Calculated properties

When BaNa2SiS3Se (P1) is calculated with DFT-PBEsol (remark: doubtful: it relaxed to a cell whose proportions differ from the given one's by over 8%), the conventional cell volume (8 atoms) is 193.9 Å³.

We ran DFT-r2SCAN on eta-Ti3NiAl2O and found that its volume of the conventional unit cell is 1450 Å³ and its number of atoms in the cell is 112.

When TiBr2 (titanium dibromide) (P-3m1) is calculated with r2SCANh, the unit cell volume (3 atoms) is 84.69 Å³.

When MgCd2S3 (I-4m2) is calculated with DFT (LDA), the unit cell volume is 277.2 Å³ and the number of atoms in the cell is 12.